Computed values

[RPBE] La4Cu6MnS10 in P-1 (remark: in its own antiferromagnetic order): net moment per formula unit = 0.00 μB
[DFT (r2SCAN)] Mn3Ni2Al in P4/mmm (remark: the magnetic order is undecided): net moment per formula unit = 13.09 μB
[DFT (r2SCAN)] OsBeGe in P4/nmm: net moment per formula unit = 0.00 μB
[DFT (r2SCAN)] Ti2RuSi in Fm-3m: net moment per formula unit = 0.00 μB
[r²SCAN+rVV10] Ta2HgAs in P4/nmm: net moment per formula unit = 0.00 μB
[DFT (PBEsol)] HfMoTe2S2 in P3m1: net moment per formula unit = 0.00 μB
[DFT (r2SCAN)] MnRhAs in P4/nmm: net moment per formula unit = 0.00 μB
[AM05] CoPtPdCu in F-43m (remark: another spin order may be lower): net moment per formula unit = 2.55 μB
[DFT (r2SCAN)] MgAg2Zn in Fm-3m: net moment per formula unit = 0.00 μB
[DFT (r2SCAN)] Cu3Zr2F17 in R-3m: net moment per formula unit = 0.00 μB
[r²SCAN+rVV10] LiSrVS4 in I-4: net moment per formula unit = 0.00 μB
[DFT (r2SCAN)] NiAs-type VTe in P6_3/mmc: net moment per formula unit = 0.00 μB